First-principles data

At the r²SCAN0 level, Lu8Y7ScO24 (P-3m1, trigonal) shows a total spin moment of 0.00 μB per formula unit.
At the r²SCAN level, MgAuSb (F-43m) shows a magnetic moment of 0.00 μB/formula unit.
According to WC, YCrO3 (Pnma, orthorhombic) (remark: not the ground state) has a total spin moment of 3.0 μB/formula unit.
At the r²SCAN level, Y2Au2Tl (P4/mbm, tetragonal) shows a magnetic moment of 0.00 μB/formula unit.
At the r²SCAN+U level, Ca4Fe3TaO12 (P-1) shows a net moment of 13.0 μB/formula unit.
According to r²SCAN, YAg2Zn2GaTe2O12 (I41/acd, tetragonal) has a total spin moment of 0.00 μB/formula unit.
According to HSE06+D3, In7Zr2Se6Cl9 (P-6, hexagonal) has a magnetic moment per formula unit of 0.00 μB.
According to r²SCAN, VAs (P63/mmc, hexagonal) has a total spin moment of 0.00 μB/formula unit.